Q: What does DFT (r2SCAN) give for Ca3Ag4Au3 in Pnma, orthorhombic?
A: The total spin moment is 0.00 μB/formula unit.

Q: What does r2SCAN+D4 give for SiI2ClF5 in Cm, monoclinic?
A: The magnetic moment is 0.00 μB per formula unit.

Task: estimate the DFT (PBEsol) result for EuSiCO in P3m1 (remark: another spin order may be lower).
Answer: magnetic moment 6.16 μB per formula unit

Task: estimate the DFT (PBEsol) result for shandite-type Co3Sn2S2.
Answer: net moment 0.93 μB/formula unit

Task: estimate the hybrid DFT (HSE06) result for LiSmMo2O8 in P1, triclinic (remark: 4f moments left out).
Answer: net moment 0.00 μB/formula unit

Task: estimate the r2SCAN+rVV10 result for HgCdBe3Se5 in P21, monoclinic.
Answer: magnetic moment 0.00 μB/formula unit

Q: What does DFT (r2SCAN) give for CsCaPdF6 in Imma?
A: The total spin moment is 0.00 μB/formula unit.

Q: What does DFT (PBEsol) give for Mn3FePd3Ni in Imm2 (remark: not the ground state)?
A: The magnetic moment per formula unit is 16.07 μB.